Simulation summary

| formula | symmetry | theory | result |
|---|---|---|---|
| ScMnCo4 | F-43m, #216 | PBEsol | cell volume 297.5 Å³; number of formula units Z 4; volume per atom 12.40 Å³ |
| Sc2BiSe | R3m | PBEsol | volume of the conventional unit cell (hexagonal axes, Z = 3) 273.9 Å³ |
| Ti2Ru3Ga2 | I4/mmm, #139 | SCAN | cell volume V 196.8 Å³; number of formula units Z 2 |
| HfZr3O8 | C2/m, #12 | PBEsol | volume of the unit cell (24 atoms) 303.6 Å³ |
| LiAgTe | Cmme, #67 | r²SCAN-L | volume of the unit cell 323.9 Å³; number of formula units Z 4; volume per atom 26.99 Å³ |
| RuB2 | Pmmn | r2SCAN | volume of the conventional unit cell 53.78 Å³; number of atoms in the cell 6 |
| C5H4Br2OS2 | C2/c, #15 | HSE06+D3(BJ) | conventional cell volume (56 atoms) 831.5 Å³; volume per atom 14.85 Å³ |
| FeThBr6 | C2/c | r²SCAN+U | unit cell volume (Z = 4) 1113 Å³ |